crystal, space group, case, theory, remark, result
MgNi2Pd9Te2, P4/mmm, -, r2SCAN meta-GGA, -, bulk modulus B_0 137 GPa
tetragonal Pt9Al2Sb, "P4/mmm, tetragonal", -, r2SCAN meta-GGA, -, Fermi-level density of states 0.44 per eV per atom
trigonal SrCa2N2, "P-3m1, trigonal", -, r2SCAN meta-GGA, -, highest polar LO phonon frequency 535 cm^-1
amorphous Ge2As3Se5, -, "holes trapped by the film itself, mean over sites", HSE06 hybrid DFT, this method missed its lab check; a learned potential made the glass, effective correlation energy U_eff at q = +1 -0.24 eV
tetragonal TlYTe4, "P4/nbm, tetragonal", -, r2SCAN+rVV10, -, shear elastic modulus 20 GPa; tensile modulus 52 GPa
HfZrO4, Pc, "Mg on Hf's site next to Si on Hf's site, an ordered alloy", HSE06 hybrid DFT, the host may rearrange around Mg_Hf–Si_Hf(0), (0/2-) thermodynamic transition level above the valence band edge 1.62 eV; (0/2-) thermodynamic transition level below the conduction band edge 3.96 eV
monoclinic BiIn2GaS6, "P2_1/m, monoclinic", at 300 K, r2SCAN+rVV10, -, phonon frequency below which 50% of the heat is carried for a grain size of 100 nm 48 cm^-1; phonon frequency below which 90% of the heat is carried for a grain size of 100 nm 140 cm^-1
CoPd, R-3m, -, r2SCAN meta-GGA, -, colour parameter L* 86; color coordinate a* 1; color parameter b* 1; CIELAB chroma 1
hexagonal FeNi5Ge3, "P6_3/mcm, hexagonal", -, r2SCAN meta-GGA, -, maximum local magnetic moment 2.85 μB; magnetic polarization J 0.31 T; unsigned degree of spin polarisation at E_F 22 %; energy change from FM to the most stable non-FM ordering 5 meV per magnetic atom
orthorhombic CuMgO2, "Cmme, orthorhombic", -, r2SCAN meta-GGA, -, "single-axis rms displacement u_rms (Cu, 0 K) 0.039 Å; single-axis rms displacement u_rms (Mg, 0 K) 0.049 Å; single-axis rms displacement u_rms (O, 0 K) 0.053 Å"
orthorhombic In2O3, "Pbcn, orthorhombic", Li interstitial defect (Li_i), HSE06 hybrid DFT, -, (1+/0) thermodynamic transition level above the valence band edge 2.46 eV; (1+/0) thermodynamic transition level below the conduction band edge 0.01 eV
trigonal YAgAu2Ga2, "P-3m1, trigonal", -, r2SCAN meta-GGA, -, 4d orbital population per Y atom (occupied states) 2.1; centroid of the occupied Y 4d PDOS (E_F = 0) -2.77 eV; 4d orbital population per Ag atom (occupied states) 9.8; centroid of the occupied Ag 4d PDOS (E_F = 0) -5.10 eV; 5d orbital population per Au atom (occupied states) 9.5; centroid of the occupied Au 5d PDOS (E_F = 0) -5.30 eV
orthorhombic SrNpO3, "Imma, orthorhombic", -, r2SCAN+U, -, energy above the convex hull 26 meV/atom; crystal density 7.68 g/cc
kyanite (Al2SiO5), P-1, "O vacancy, site 2i at 0.44 0.72 0.94", r2SCAN with HSE06 band edges, further charges may be stable, (2+/1+) thermodynamic transition level above the valence band edge 2.66 eV; (2+/1+) thermodynamic transition level below the conduction band edge 5.04 eV; (1+/0) thermodynamic transition level above the valence band edge 3.30 eV; (1+/0) thermodynamic transition level below the conduction band edge 4.40 eV
tetragonal UNCl, "P4/nmm, tetragonal", -, rVV10+SOC, -, largest single-site spin moment (m_max) 1.652 μB; max. abs. orbital moment on a single atom 1.826 μB
triclinic Pt2Au13, "P-1, triclinic", -, r2SCAN meta-GGA, -, average volume per atom 17 Å^3/atom
rhombohedral LiPt2Bi4, "R-3m, rhombohedral", -, r2SCAN+D4, -, magnetic moment per atom 0.0 μ_B/atom
trigonal Cu2NiO2, "P-3m1, trigonal", -, EV93, -, computed bandgap 0.0 eV
trigonal Na3V5O14, "P31m, trigonal", -, HSE06 hybrid DFT, -, computed minimum direct band gap 3.70 eV; computed band gap including spin-orbit coupling 3.63 eV
orthorhombic ordered Al0.5In0.5P0.25As0.25Sb0.5, "Fmm2, orthorhombic", -1% uniaxial strain along [100], HSEsol, -, lowest zone-centre optic mode frequency (negative when imaginary) 63.74 cm^-1
orthorhombic TlHgCl3, "Pnma, orthorhombic", hole-type charge carriers, r2SCAN + spin-orbit coupling, -, "S (300 K, doping 1e+18 cm⁻³) 622 μV K⁻¹; S (300 K, doping 1e+19 cm⁻³) 424 μV K⁻¹; S (300 K, doping 1e+20 cm⁻³) 228 μV K⁻¹; S (300 K, doping 1e+21 cm⁻³) 74 μV K⁻¹"
hexagonal Sr2PtAuP2, "P-6m2, hexagonal", -, r2SCAN meta-GGA, -, bulk modulus B_0 81 GPa
LaAlGe, P-6m2, -, r2SCAN meta-GGA, -, hyperbolic bandwidth 0.00 eV; avg. Im ε_inter for λ from 800 to 2500 nm 43
rhombohedral ordered Sc2Mg0.5Zn0.5Al, "R-3m, rhombohedral", -, r2SCAN meta-GGA, -, average volume per atom 20 Å^3/atom
orthorhombic CsNH2SO3, "Pnma, orthorhombic", -, r2SCAN meta-GGA, has imaginary modes, electronic contribution to the dielectric constant 2.33; ionic dielectric constant 3.86; refractive index 1.53; Δn 0.029; reflectivity below the band gap 0.044; electronic polarisability 8.84 Å³ per formula unit
MgCo2V2O8, C2/m, -, r2SCAN+U and HSE06, -, highest polar LO phonon frequency 922 cm^-1
trigonal Pb5SnS3Te3, "P3m1, trigonal", +1.2% uniaxial strain along [0001], DFT (PBEsol), -, average volume per atom 29 Å^3/atom
Mg2Ir5PtB2, P4/mbm, -, r2SCAN meta-GGA, -, average volume per atom 13 Å^3/atom
hexagonal MgZnSn, "P6_3mc, hexagonal", -, r2SCAN meta-GGA, -, V_zz at the Mg nucleus 0.47 ×10²¹ V/m²; η_Q(Mg) 0.00; Mg NQCC (absolute value) 2.28 MHz; highest ν_NQR(Mg) 0.684 MHz; V_zz at the Zn nucleus 1.73 ×10²¹ V/m²; η_Q(Zn) 0.00
SnGeO4, I-4m2, at 15 GPa, r2SCAN meta-GGA, -, relative volume change -6.978 %
Tm2Au2Sn, P42/mnm, -, r2SCAN meta-GGA, -, superconducting gap parameter Δ without local 4f moments 0.025 meV; London penetration depth λ_L without 4f magnetic moments 71 nm; superconducting coherence length without 4f magnetic moments 3300 nm; γ (with electron-phonon mass enhancement) 4.8 mJ/(K² mol of formula units); Fermi-level density of states g(E_F) summed over spin 0.29 per eV per atom; free-carrier plasma frequency 3.3 eV
monoclinic C12H12AgNO3S, "P2_1, monoclinic", -, r2SCAN+rVV10, -, m_e* 3.40 m0